Formula; Symmetry; Theory; Remark; Net magnetic moment [μB per atom]
Ho2NiSi; Amm2; r2SCAN; 4f moments left out; 0.0
Pb2Sb2S5; Pnma; HSE06+D3; -; 0.0